Calculated properties

1. Al1 Cs1 O2 [Fd3̄m]: r2SCAN meta-GGA unit cell volume 536.3 Å³, number of atoms in the cell 32, volume per atom 16.76 Å³